Crystal	Symmetry	Functional	Result
AlRu6Ti3Si2	Fddd	DFT (r2SCAN)	unit-cell volume (192 atoms) 2582 Å³
DyBiO2Cl2	P4mm	hybrid DFT (HSE06)	unit-cell volume 106.5 Å³; number of atoms in the cell 6; volume per atom 17.75 Å³
PbGaKS4	I-4	SCAN	unit-cell volume 411.1 Å³; number of formula units Z 2
Hf2VSe6	P-3m1	rev-vdW-DF2	unit-cell volume (9 atoms) 208.4 Å³; volume per atom 23.16 Å³
GaFe8	I4/mmm	DFT (r2SCAN)	unit-cell volume (18 atoms) 215.1 Å³
PbCaTe2	P4/mmm	WC	unit-cell volume 130.0 Å³; number of atoms in the cell 4
MgHfIrGa	F-43m	r²SCAN-L	unit-cell volume (16 atoms) 267.9 Å³
Ir2SrBaO6	P3m1	mBEEF	unit-cell volume 146.3 Å³; number of atoms in the cell 10
Sc3ZnAl3Ge2	P-62m	DFT-PBEsol	unit-cell volume 155.3 Å³; number of formula units Z 1
PbTiSr2O6	P4/mmm	SevenNet-l3i5 (machine-learned potential)	unit-cell volume 139.4 Å³; number of atoms in the cell 10
Cu2ThSi2	P4/nmm	DFT-PBEsol	unit-cell volume (10 atoms) 162.1 Å³
α-La2S3	-	AM05	unit-cell volume 485.0 Å³; number of formula units Z 4